Task: estimate the r2SCAN result for TaMn₃Pd₁₂(113) surface in P4/mmm, tetragonal.
Answer: surface energy 1.74 J/m²

Q: What does HSE06 give for Ti_{La} in La₂TiO₅ in Pnma, orthorhombic (Wyckoff position 4c at (0.1, 0.25, 0.22))?
A: The transition level above valence band (+1/0) is 3.47 eV, the transition level below conduction band (+1/0) is 1.66 eV and the transition level above valence band (0/-1) is 4.90 eV.

Task: estimate the r2SCAN result for tetragonal zircon BiVO4 in I41/amd.
Answer: mean electron mass 1.40 electron masses

Q: What does r2SCAN give for Sc₂Rh₅SnGe₂ in P4/mbm, tetragonal?
A: The states at the Fermi level per eV per atom of its element (Sc 3d) is 0.57, the states at the Fermi level per eV per atom of its element (Rh 4d) is 0.30, the states at the Fermi level per eV per atom of its element (Sn 5s) is 0.043, the states at the Fermi level per eV per atom of its element (Sn 5p) is 0.15, the states at the Fermi level per eV per atom of its element (Ge 4s) is 0.055 and the states at the Fermi level per eV per atom of its element (Ge 4p) is 0.16.